{"compound": "delafossite palladium cobaltate", "space_group": "R-3m", "method": "HSE06", "unit cell volume (hexagonal axes, 12 atoms) [Å³]": 122.0, "volume per atom [Å³]": 10.17}
{"compound": "SiGe", "space_group": "P2_1", "method": "r2SCAN", "unit cell volume [Å³]": 234.3, "number of formula units Z": 6}
{"compound": "Ta3Ga", "space_group": "Cmcm", "method": "optB86b-vdW", "volume of the unit cell (Z = 4) [Å³]": 273.1}
{"compound": "CaPtAs", "space_group": "I4_1md", "method": "r2SCAN", "cell volume (12 atoms) [Å³]": 255.0}